DFT results

With r2SCAN meta-GGA, we obtain for Ag2MgPbS4 (P-42m) a lowest Γ-point phonon frequency excluding acoustic modes (imaginary reported as negative) of 21.37 cm^-1 and a κ_L perpendicular to c at 300 K of 1.000 W/m-K.
With r2SCAN+D3(BJ), we obtain for CTe2 (Pa-3) a lowest Γ-point phonon frequency excluding acoustic modes (imaginary reported as negative) of 17.93 cm^-1.
With r2SCAN meta-GGA, we obtain for Ga5N4P (Imm2) a lowest Γ-point phonon frequency excluding acoustic modes (imaginary reported as negative) of 107.6 cm^-1.
Calculations on C4Ca3Co (C2/m) with HSE06 hybrid DFT yield a lowest Γ-point phonon frequency excluding acoustic modes (imaginary reported as negative) of 91.05 cm^-1.
Calculations on AsIrTe (Pmn21) (biaxially strained by -2% in the (100) plane) with SevenNet-0 (machine-learned potential) yield a lowest Γ-point phonon frequency excluding acoustic modes (imaginary reported as negative) of 46.24 cm^-1.
Calculations on As2CaLaPd2 (P-3m1) (+2.4% strain applied along the [11-20] axis) with PET-OMat-S (machine-learned potential) yield a lowest Γ-point phonon frequency excluding acoustic modes (imaginary reported as negative) of 61.50 cm^-1.
With r2SCAN+D3(BJ)-ATM, we obtain for Cs3RbS2 (P-4m2) (at 0.5 GPa) a lowest Γ-point phonon frequency excluding acoustic modes (imaginary reported as negative) of 43.06 cm^-1, a direction-averaged optical dielectric constant of 3.277, a polarization-averaged long-wavelength refractive index of 1.810 and a refractive index difference n_e − n_o of 0.000.
With DFT-LDA, we obtain for O2S (Aea2) a lowest Γ-point phonon frequency excluding acoustic modes (imaginary reported as negative) of 98.68 cm^-1.